Calculated properties

Crystal; Symmetry; Theory; Remark; Result
Ag₄In₂SnSb; Pm, #6; MACE-MPA-0 (machine-learned potential); doubtful: it relaxed to a cell whose proportions differ from the given one's by over 8%; "unit cell volume 180.3 Å³; number of formula units Z 1"
wurtzite BeS; -; DFT-PBEsol; -; "cell volume V 56.66 Å³; number of formula units Z 2"
C₃₃H₃₃Fe₃MoO₃P₃; R3, #146; r²SCAN+rVV10; -; "unit cell volume (hexagonal axes, Z = 3) 2228 Å³; volume per atom 9.770 Å³"
MgZn₇S₈; P3m1, #156; DFT-PBE; -; "volume of the unit cell 328.9 Å³; number of formula units Z 1; volume per atom 20.55 Å³"
Mg₂AsBr; R-3m, #166; DFT-r2SCAN; -; unit cell volume (hexagonal axes, Z = 3) 274.2 Å³
K₂Mg₂Si₂O₇; P-31m, #162; TM; -; "unit cell volume 147.0 Å³; number of atoms in the cell 13"
Th₂SbO₃; I4/mmm, #139; DFT-r2SCAN; -; cell volume V (24 atoms) 458.6 Å³
Y6Zn2AlIn3; I4mm; HISS; -; "conventional cell volume 593.6 Å³; number of atoms in the cell 24"
PbSnSeTe; C2/m, #12; MACE-MPA-0 (machine-learned potential); -; "conventional cell volume 503.9 Å³; number of formula units Z 4; volume per atom 31.49 Å³"
Hf₂CrN₃; P-3m1, #164; DFT-PBE; -; "volume of the unit cell 129.3 Å³; number of formula units Z 2"
La₂RuCo₃; P6₃/mmc, #194; DFT-PBEsol; -; unit cell volume (Z = 2) 192.2 Å³
BaTi₂HfO₆; P4/mmm, #123; DFT-PBE; -; "unit cell volume (10 atoms) 120.8 Å³; volume per atom 12.08 Å³"
CaLaAsTe; R3m, #160; DFT (LDA); -; "volume of the unit cell (hexagonal axes) 348.8 Å³; number of formula units Z 3"
NaZnAs; P6₃/mmc, #194; SevenNet-l3i5 (machine-learned potential); -; "cell volume V 134.7 Å³; number of formula units Z 2"
ZnGa₂S₄; Ama2, #40; PET-MAD-S 1.6 (machine-learned potential); -; "cell volume V 588.5 Å³; number of atoms in the cell 28"
Sc3GaC; Pm-3m; DFT-PBE; -; "cell volume V 90.10 Å³; number of formula units Z 1"